ZnSe2O5 (#60), CB electrons | r2SCAN + SOC | 600 K Seebeck coefficient when doped to 1e+18 carriers per cubic centimeter: -647 uV/K | 600 K Seebeck coefficient when doped to 1e+19 carriers per cubic centimeter: -449 uV/K | 600 K Seebeck coefficient when doped to 1e+20 carriers per cubic centimeter: -255 uV/K | 600 K Seebeck coefficient when doped to 1e+21 carriers per cubic centimeter: -91 uV/K
TiSn4O10 (#2), holes | r2SCAN + SOC | 600 K Seebeck coefficient when doped to 1e+18 carriers per cubic centimeter: 642 uV/K | 600 K Seebeck coefficient when doped to 1e+19 carriers per cubic centimeter: 444 uV/K | 600 K Seebeck coefficient when doped to 1e+20 carriers per cubic centimeter: 251 uV/K | 600 K Seebeck coefficient when doped to 1e+21 carriers per cubic centimeter: 95 uV/K
TiSb2 (#140), CB electrons | r2SCAN + SOC (remark: The undoped crystal's own electrons and holes change the coefficient by 10 μV/K or more up to 10²¹ per cm³ at 300 K, up to 10²¹ at 600 K and up to 10²¹ at 900 K, and the second set's often at heavier doping and lower temperature too. Those values hang on the overlap, and on giving electrons and holes the same relaxation time. HSE06 gives these bands no gap) | 600 K Seebeck coefficient when doped to 1e+18 carriers per cubic centimeter: -27 uV/K | 600 K Seebeck coefficient when doped to 1e+19 carriers per cubic centimeter: -27 uV/K | 600 K Seebeck coefficient when doped to 1e+20 carriers per cubic centimeter: -32 uV/K | 600 K Seebeck coefficient when doped to 1e+21 carriers per cubic centimeter: -54 uV/K
NaTbS2 (#166), holes | r2SCAN + SOC | 600 K Seebeck coefficient when doped to 1e+18 carriers per cubic centimeter: 704 uV/K | 600 K Seebeck coefficient when doped to 1e+19 carriers per cubic centimeter: 507 uV/K | 600 K Seebeck coefficient when doped to 1e+20 carriers per cubic centimeter: 317 uV/K | 600 K Seebeck coefficient when doped to 1e+21 carriers per cubic centimeter: 153 uV/K
Pb4TiO6 (Cc), holes | r2SCAN + SOC | 600 K Seebeck coefficient when doped to 1e+18 carriers per cubic centimeter: 728 uV/K | 600 K Seebeck coefficient when doped to 1e+19 carriers per cubic centimeter: 530 uV/K | 600 K Seebeck coefficient when doped to 1e+20 carriers per cubic centimeter: 331 uV/K | 600 K Seebeck coefficient when doped to 1e+21 carriers per cubic centimeter: 130 uV/K
ScHCl (#166), holes | HSE06 + SOC | 600 K Seebeck coefficient when doped to 1e+18 carriers per cubic centimeter: -33 uV/K | 600 K Seebeck coefficient when doped to 1e+19 carriers per cubic centimeter: -33 uV/K | 600 K Seebeck coefficient when doped to 1e+20 carriers per cubic centimeter: -28 uV/K | 600 K Seebeck coefficient when doped to 1e+21 carriers per cubic centimeter: 20 uV/K
Ba6AsP3 (#146), holes | r2SCAN + SOC (remark: The undoped crystal's own electrons and holes change the coefficient by 10 μV/K or more up to 10¹⁸ per cm³ at 900 K, and the second set's often at heavier doping and lower temperature too. Those values hang on the gap, and on giving electrons and holes the same relaxation time. r2SCAN usually makes a gap too narrow. HSE06 gives these bands a gap of 1.43 eV) | 600 K Seebeck coefficient when doped to 1e+18 carriers per cubic centimeter: 774 uV/K | 600 K Seebeck coefficient when doped to 1e+19 carriers per cubic centimeter: 576 uV/K | 600 K Seebeck coefficient when doped to 1e+20 carriers per cubic centimeter: 378 uV/K | 600 K Seebeck coefficient when doped to 1e+21 carriers per cubic centimeter: 183 uV/K
Ca2SnO4 (#64), CB electrons | HSE06 + SOC | 600 K Seebeck coefficient when doped to 1e+18 carriers per cubic centimeter: -471 uV/K | 600 K Seebeck coefficient when doped to 1e+19 carriers per cubic centimeter: -276 uV/K | 600 K Seebeck coefficient when doped to 1e+20 carriers per cubic centimeter: -109 uV/K
TmBi2O4I (#123), holes | r2SCAN + SOC | 600 K Seebeck coefficient when doped to 1e+18 carriers per cubic centimeter: 679 uV/K | 600 K Seebeck coefficient when doped to 1e+19 carriers per cubic centimeter: 480 uV/K | 600 K Seebeck coefficient when doped to 1e+20 carriers per cubic centimeter: 283 uV/K | 600 K Seebeck coefficient when doped to 1e+21 carriers per cubic centimeter: 104 uV/K
double perovskite Ba2MgTeO6, CB electrons | HSE06 + SOC | 600 K Seebeck coefficient when doped to 1e+18 carriers per cubic centimeter: -452 uV/K | 600 K Seebeck coefficient when doped to 1e+19 carriers per cubic centimeter: -259 uV/K | 600 K Seebeck coefficient when doped to 1e+20 carriers per cubic centimeter: -97 uV/K
BaSi2O2N2 (#60), CB electrons | HSE06 + SOC | 600 K Seebeck coefficient when doped to 1e+18 carriers per cubic centimeter: -589 uV/K | 600 K Seebeck coefficient when doped to 1e+19 carriers per cubic centimeter: -391 uV/K | 600 K Seebeck coefficient when doped to 1e+20 carriers per cubic centimeter: -195 uV/K | 600 K Seebeck coefficient when doped to 1e+21 carriers per cubic centimeter: -37 uV/K
NaI·2H2O (#2), holes | HSE06 + SOC | 600 K Seebeck coefficient when doped to 1e+18 carriers per cubic centimeter: 775 uV/K | 600 K Seebeck coefficient when doped to 1e+19 carriers per cubic centimeter: 576 uV/K | 600 K Seebeck coefficient when doped to 1e+20 carriers per cubic centimeter: 378 uV/K | 600 K Seebeck coefficient when doped to 1e+21 carriers per cubic centimeter: 175 uV/K
RhSnS (#14), CB electrons | r2SCAN + SOC (remark: The undoped crystal's own electrons and holes change the coefficient by 10 μV/K or more up to 10¹⁹ per cm³ at 300 K, up to 10²⁰ at 600 K and up to 10²¹ at 900 K, and the second set's often at heavier doping and lower temperature too. Those values, of which some even have their sign reversed, hang on the gap, and on giving electrons and holes the same relaxation time. r2SCAN usually makes a gap too narrow. HSE06 gives these bands a gap of 0.53 eV) | 600 K Seebeck coefficient when doped to 1e+18 carriers per cubic centimeter: 188 uV/K | 600 K Seebeck coefficient when doped to 1e+19 carriers per cubic centimeter: 116 uV/K | 600 K Seebeck coefficient when doped to 1e+20 carriers per cubic centimeter: -269 uV/K | 600 K Seebeck coefficient when doped to 1e+21 carriers per cubic centimeter: -162 uV/K
PrBi (Fm-3m), holes | r2SCAN + SOC (remark: The undoped crystal's own electrons and holes change the coefficient by 10 μV/K or more up to 10²⁰ per cm³ at 300 K, up to 10²¹ at 600 K and up to 10²¹ at 900 K, and the second set's often at heavier doping and lower temperature too. Those values, of which some even have their sign reversed, hang on the overlap, and on giving electrons and holes the same relaxation time. r2SCAN can close a real gap. In the DFT code and without spin-orbit coupling, HSE06 gives these bands no gap) | 600 K Seebeck coefficient when doped to 1e+18 carriers per cubic centimeter: -23 uV/K | 600 K Seebeck coefficient when doped to 1e+19 carriers per cubic centimeter: -23 uV/K | 600 K Seebeck coefficient when doped to 1e+20 carriers per cubic centimeter: -21 uV/K | 600 K Seebeck coefficient when doped to 1e+21 carriers per cubic centimeter: 21 uV/K
Ag2MgSiS4 (#121), holes | r2SCAN + SOC | 600 K Seebeck coefficient when doped to 1e+18 carriers per cubic centimeter: 725 uV/K | 600 K Seebeck coefficient when doped to 1e+19 carriers per cubic centimeter: 527 uV/K | 600 K Seebeck coefficient when doped to 1e+20 carriers per cubic centimeter: 332 uV/K | 600 K Seebeck coefficient when doped to 1e+21 carriers per cubic centimeter: 158 uV/K
RbLi2(NH2)3 (Cmcm), holes | r2SCAN + SOC | 600 K Seebeck coefficient when doped to 1e+18 carriers per cubic centimeter: 723 uV/K | 600 K Seebeck coefficient when doped to 1e+19 carriers per cubic centimeter: 524 uV/K | 600 K Seebeck coefficient when doped to 1e+20 carriers per cubic centimeter: 327 uV/K | 600 K Seebeck coefficient when doped to 1e+21 carriers per cubic centimeter: 133 uV/K
Ca4Ni3C5 (C2/m), electrons | HSE06 + SOC | 600 K Seebeck coefficient when doped to 1e+18 carriers per cubic centimeter: -7 uV/K | 600 K Seebeck coefficient when doped to 1e+19 carriers per cubic centimeter: -7 uV/K | 600 K Seebeck coefficient when doped to 1e+20 carriers per cubic centimeter: -8 uV/K | 600 K Seebeck coefficient when doped to 1e+21 carriers per cubic centimeter: -25 uV/K
cryolite-type Na3ScF6, holes | r2SCAN + SOC (remark: The holes are so heavy that they may hop rather than move in bands, which the calculation assumes) | 600 K Seebeck coefficient when doped to 1e+18 carriers per cubic centimeter: 956 uV/K | 600 K Seebeck coefficient when doped to 1e+19 carriers per cubic centimeter: 758 uV/K | 600 K Seebeck coefficient when doped to 1e+20 carriers per cubic centimeter: 559 uV/K | 600 K Seebeck coefficient when doped to 1e+21 carriers per cubic centimeter: 362 uV/K
Ba2Zn2Sb2O (#194), CB electrons | r2SCAN + SOC (remark: The undoped crystal's own electrons and holes change the coefficient by 10 μV/K or more up to 10¹⁸ per cm³ at 900 K, and the second set's often at heavier doping and lower temperature too. Those values hang on the gap, and on giving electrons and holes the same relaxation time. r2SCAN usually makes a gap too narrow. HSE06 gives these bands a gap of 0.85 eV) | 600 K Seebeck coefficient when doped to 1e+18 carriers per cubic centimeter: -568 uV/K | 600 K Seebeck coefficient when doped to 1e+19 carriers per cubic centimeter: -374 uV/K | 600 K Seebeck coefficient when doped to 1e+20 carriers per cubic centimeter: -188 uV/K | 600 K Seebeck coefficient when doped to 1e+21 carriers per cubic centimeter: -60 uV/K
Zn3GeF8 (#8), holes | HSE06 + SOC | 600 K Seebeck coefficient when doped to 1e+18 carriers per cubic centimeter: 745 uV/K | 600 K Seebeck coefficient when doped to 1e+19 carriers per cubic centimeter: 547 uV/K | 600 K Seebeck coefficient when doped to 1e+20 carriers per cubic centimeter: 348 uV/K | 600 K Seebeck coefficient when doped to 1e+21 carriers per cubic centimeter: 148 uV/K
AlPO4 (#82), CB electrons | r2SCAN + SOC | 600 K Seebeck coefficient when doped to 1e+18 carriers per cubic centimeter: -509 uV/K | 600 K Seebeck coefficient when doped to 1e+19 carriers per cubic centimeter: -313 uV/K | 600 K Seebeck coefficient when doped to 1e+20 carriers per cubic centimeter: -135 uV/K
Cs2Pb(NO3)2Cl2 (I41/amd), holes | r2SCAN + SOC | 600 K Seebeck coefficient when doped to 1e+18 carriers per cubic centimeter: 532 uV/K | 600 K Seebeck coefficient when doped to 1e+19 carriers per cubic centimeter: 334 uV/K | 600 K Seebeck coefficient when doped to 1e+20 carriers per cubic centimeter: 139 uV/K
Ca2Bi2Se5 (#164), CB electrons | HSE06 + SOC | 600 K Seebeck coefficient when doped to 1e+18 carriers per cubic centimeter: -445 uV/K | 600 K Seebeck coefficient when doped to 1e+19 carriers per cubic centimeter: -256 uV/K | 600 K Seebeck coefficient when doped to 1e+20 carriers per cubic centimeter: -114 uV/K
SrAl2Si2 (#164), CB electrons | HSE06 + SOC | 600 K Seebeck coefficient when doped to 1e+18 carriers per cubic centimeter: -62 uV/K | 600 K Seebeck coefficient when doped to 1e+19 carriers per cubic centimeter: -68 uV/K | 600 K Seebeck coefficient when doped to 1e+20 carriers per cubic centimeter: -104 uV/K | 600 K Seebeck coefficient when doped to 1e+21 carriers per cubic centimeter: -53 uV/K
C5H7O2Tl (#45), holes | r2SCAN + SOC (remark: The holes are so heavy that they may hop rather than move in bands, which the calculation assumes) | 600 K Seebeck coefficient when doped to 1e+18 carriers per cubic centimeter: 815 uV/K | 600 K Seebeck coefficient when doped to 1e+19 carriers per cubic centimeter: 616 uV/K | 600 K Seebeck coefficient when doped to 1e+20 carriers per cubic centimeter: 418 uV/K | 600 K Seebeck coefficient when doped to 1e+21 carriers per cubic centimeter: 218 uV/K
α-GaTe, holes | r2SCAN + SOC | 600 K Seebeck coefficient when doped to 1e+18 carriers per cubic centimeter: 565 uV/K | 600 K Seebeck coefficient when doped to 1e+19 carriers per cubic centimeter: 368 uV/K | 600 K Seebeck coefficient when doped to 1e+20 carriers per cubic centimeter: 179 uV/K | 600 K Seebeck coefficient when doped to 1e+21 carriers per cubic centimeter: 46 uV/K
orthorhombic MgGeN2, holes | r2SCAN + SOC | 600 K Seebeck coefficient when doped to 1e+18 carriers per cubic centimeter: 692 uV/K | 600 K Seebeck coefficient when doped to 1e+19 carriers per cubic centimeter: 495 uV/K | 600 K Seebeck coefficient when doped to 1e+20 carriers per cubic centimeter: 304 uV/K | 600 K Seebeck coefficient when doped to 1e+21 carriers per cubic centimeter: 153 uV/K
Na5CuO2S (#123), CB electrons | HSE06 + SOC | 600 K Seebeck coefficient when doped to 1e+18 carriers per cubic centimeter: -522 uV/K | 600 K Seebeck coefficient when doped to 1e+19 carriers per cubic centimeter: -326 uV/K | 600 K Seebeck coefficient when doped to 1e+20 carriers per cubic centimeter: -155 uV/K | 600 K Seebeck coefficient when doped to 1e+21 carriers per cubic centimeter: -86 uV/K
CaAu2(SO4)4 (C2/m), electrons | HSE06 + SOC (remark: The electrons are so heavy that they may hop rather than move in bands, which the calculation assumes) | 600 K Seebeck coefficient when doped to 1e+18 carriers per cubic centimeter: -797 uV/K | 600 K Seebeck coefficient when doped to 1e+19 carriers per cubic centimeter: -599 uV/K | 600 K Seebeck coefficient when doped to 1e+20 carriers per cubic centimeter: -400 uV/K | 600 K Seebeck coefficient when doped to 1e+21 carriers per cubic centimeter: -202 uV/K
gunningite (ZnSO4·H2O), holes | r2SCAN + SOC | 600 K Seebeck coefficient when doped to 1e+18 carriers per cubic centimeter: 732 uV/K | 600 K Seebeck coefficient when doped to 1e+19 carriers per cubic centimeter: 533 uV/K | 600 K Seebeck coefficient when doped to 1e+20 carriers per cubic centimeter: 337 uV/K | 600 K Seebeck coefficient when doped to 1e+21 carriers per cubic centimeter: 155 uV/K
aluminate sodalite Ca4Al6O12Te, holes | HSE06 + SOC (remark: The holes are so heavy that they may hop rather than move in bands, which the calculation assumes) | 600 K Seebeck coefficient when doped to 1e+18 carriers per cubic centimeter: 788 uV/K | 600 K Seebeck coefficient when doped to 1e+19 carriers per cubic centimeter: 590 uV/K | 600 K Seebeck coefficient when doped to 1e+20 carriers per cubic centimeter: 391 uV/K | 600 K Seebeck coefficient when doped to 1e+21 carriers per cubic centimeter: 185 uV/K
ScNbO4 (#30), holes | r2SCAN + SOC (remark: The holes are so heavy that they may hop rather than move in bands, which the calculation assumes) | 600 K Seebeck coefficient when doped to 1e+18 carriers per cubic centimeter: 840 uV/K | 600 K Seebeck coefficient when doped to 1e+19 carriers per cubic centimeter: 642 uV/K | 600 K Seebeck coefficient when doped to 1e+20 carriers per cubic centimeter: 444 uV/K | 600 K Seebeck coefficient when doped to 1e+21 carriers per cubic centimeter: 248 uV/K